We ran DFT (r2SCAN) on hexagonal AgCa [#194] and found that its cell volume (12 atoms) is 341.5 Å³ and its volume per atom is 28.46 Å³. When tetragonal AuPtY2 [#123] is calculated with PET-OMat-S (machine-learned potential), the cell volume (Z = 1) is 89.47 Å³. We ran r2SCAN+rVV10 on tetragonal LaTlF4 [#141] and found that its cell volume (24 atoms) is 430.8 Å³. When tetragonal AgLi4 [#87] is calculated with DFT (PBEsol), the cell volume is 167.4 Å³ and the number of formula units Z is 2. When CaLa2SnO6 [R-3] is calculated with DFT (PBE), the cell volume (hexagonal axes) is 450.1 Å³ and the number of atoms in the cell is 30. We ran PET-MAD-S 1.6 (machine-learned potential) on tetragonal HfSrSb2S2 [#99] and found that its cell volume is 145.2 Å³ and its number of atoms in the cell is 6. We ran DFT (PBEsol) on BaBiO3 [Pm-3m] and found that its cell volume is 82.69 Å³, its number of formula units Z is 1 and its volume per atom is 16.54 Å³. When tetragonal Cd2SSe [#115] is calculated with DFT (PBE), the cell volume is 223.2 Å³ and the number of formula units Z is 2. We ran DFT (LDA) on α-V2O5 [#59] (remark: doubtful: it relaxed to a cell whose proportions differ from the given one's by over 8%) and found that its cell volume (14 atoms) is 162.5 Å³ and its volume per atom is 11.61 Å³. We ran r2SCAN+rVV10 on tetragonal Ca5Sr2Rb2 [#129] and found that its cell volume (18 atoms) is 1028 Å³ and its volume per atom is 57.11 Å³. When cubic TaNa3O4 [#217] is calculated with DFT (r2SCAN), the cell volume (Z = 8) is 771.2 Å³ and the volume per atom is 12.05 Å³. We ran SevenNet-l3i5 (machine-learned potential) on orthorhombic Cu3PbO2Se2 [#42] and found that its cell volume (Z = 4) is 620.1 Å³. When monoclinic ordered Al0.25In0.75P0.25As0.25Sb0.5 [#8] is calculated with MACE-MPA-0 (machine-learned potential), the cell volume (16 atoms) is 480.9 Å³. When CdCoS2 [R3m] is calculated with PET-OMat-S (machine-learned potential), the cell volume (hexagonal axes, Z = 3) is 261.5 Å³. We ran DFT (PBEsol) on TiGeO4 [Cmmm] and found that its cell volume is 119.1 Å³ and its number of atoms in the cell is 12. When hexagonal MoSSe [#186] is calculated with GFN1-xTB (tight binding) (remark: doubtful: it relaxed to a cell whose proportions differ from the given one's by over 8%), the cell volume is 113.4 Å³, the number of atoms in the cell is 6 and the volume per atom is 18.91 Å³. When trigonal Al4In2N5P [#156] is calculated with PET-OMat-S (machine-learned potential), the cell volume (12 atoms) is 165.2 Å³. When cubic PtRu3 [#221] is calculated with DFT (r2SCAN), the cell volume (4 atoms) is 55.85 Å³. When tetragonal AlHCl [#139] is calculated with DFT (LDA), the cell volume is 237.9 Å³ and the number of atoms in the cell is 12. We ran HSEsol on wurtzite ZnTe [#186] and found that its cell volume (4 atoms) is 112.0 Å³. When RbTaReO6 [Cm] is calculated with r2SCAN+rVV10, the cell volume (36 atoms) is 547.2 Å³. We ran DFT (PBE) on tetragonal Cr2CsOS2 [#123] and found that its cell volume is 119.0 Å³ and its number of formula units Z is 1. We ran DFT (PBE) on RbSrLaMoO6 [F-43m] and found that its cell volume (Z = 4) is 640.2 Å³. We ran SevenNet-0 (machine-learned potential) on BaSrCu3O5 [Amm2] and found that its cell volume is 291.0 Å³ and its number of atoms in the cell is 20. When tetragonal Pt2Ru [#129] is calculated with r2SCAN+rVV10, the cell volume (Z = 2) is 87.24 Å³ and the volume per atom is 14.54 Å³. We ran rev-vdW-DF2 on monoclinic SnGeSTe [#6] and found that its cell volume is 116.2 Å³, its number of formula units Z is 1 and its volume per atom is 29.04 Å³. We ran DFT (r2SCAN) on Ba3CdNb2O9 [P-3m1] and found that its cell volume (Z = 1) is 218.7 Å³. We ran DFT (PBEsol) on tetragonal Cd3Zn2S4Te [#119] and found that its cell volume is 479.4 Å³ and its number of formula units Z is 2. When orthorhombic ordered Cd0.25Zn0.5Hg0.25S0.25Te0.75 [#38] is calculated with DFT (r2SCAN), the cell volume (16 atoms) is 468.8 Å³. We ran DFT (PBEsol) on In4GeO8 [C2/m] and found that its cell volume (Z = 2) is 345.0 Å³. When AuSBr7 [Cm] is calculated with r2SCAN+rVV10, the cell volume is 585.0 Å³, the number of atoms in the cell is 18 and the volume per atom is 32.50 Å³. When marcasite-type CrSb2 is calculated with r2SCAN0, the cell volume (Z = 2) is 142.9 Å³.